DFT results

According to DFT-HSE06, a P-for-Si substitution next to a C vacancy in 4H-SiC [P6_3mc, no. 186] has an E_bind (p-type limit, EF = Ev, energy released on pairing) of -0.94 eV, an E_bind (EF = Ev + Eg/2, energy released on pairing) of 0.70 eV, an E_bind (n-type limit, EF = Ec, energy released on pairing) of 1.92 eV and an E_bind (neutral pair from neutral constituents, energy released on pairing) of 2.01 eV.
According to DFT-HSE06, an Al-for-Hf substitution next to a F interstitial defect in m-HfO2 (remark: Al_Hf–F_i(0) can rearrange into a lower defect; Al_Hf–F_i can rearrange into a lower defect; the host may rearrange around F_i(0); F_i can rearrange into a lower defect) has an E_bind (Al_Hf[0] + F_i[0] → (Al_Hf–F_i)[0], energy released on pairing) of 2.14 eV.
According to DFT-HSE06, a Si-for-Al substitution next to an Al vacancy in θ-Al2O3 [C2/m, no. 12] (remark: the host may rearrange around Si_Al–v_Al(0)) has an E_bind (Si_Al[+] + V_Al[-] → (Si_Al–V_Al)[0], energy released on pairing) of 0.38 eV.
According to DFT-r2SCAN, a La-for-Zr substitution next to a F interstitial defect in m-ZrO2 (remark: the host may rearrange around La_Zr–F_i(0); the host may rearrange around F_i(0); F_i can rearrange into a lower defect) has an E_bind (La_Zr[0] + F_i[0] → (La_Zr–F_i)[0], energy released on pairing) of 2.03 eV.